Simulation summary

[GGA-PBEsol] tetragonal LiTlSe2 (No. 122): min. optical phonon freq. at Γ (imag. as negative) = 42.10 cm^-1, orientation-averaged linear thermal expansion coefficient αL(300 K) = 7.663 10⁻⁶/K, thermodynamic Grüneisen parameter γth at 300 K = 0.483, Cp(300 K) = 93.16 J/(mol K), entropy at 298.15 K = 158.28 J/(mol K)
[PBEsol, harmonic, at constant volume] Pm2AuZn (P4/mmm): isochoric heat capacity at T = 298 K from harmonic lattice dynamics (DFT-PBEsol) = 98.0 J/(mol K)
[r²SCAN+rVV10, harmonic] monoclinic Rh3Te4 (No. 12), element: Te: upper edge divided by lower edge of the lowest-frequency gap in the r2SCAN phonon spectrum (set to 1 without a gap) = 1, ZPVE (r²SCAN) = 24.7 meV atom⁻¹, S_vib(298 K, r2SCAN) = 268.1 J/(mol K), Te phonon band center from r2SCAN = 129 cm^-1, ⟨F⟩_Te (r²SCAN) = 141 N/m, r2SCAN rms vibrational amplitude of Te per Cartesian direction at 0 K = 0.0348 Å
[GGA-PBEsol] hexagonal Ti2Sn (No. 194): entropy at 298.15 K = 95.34 J/(mol K)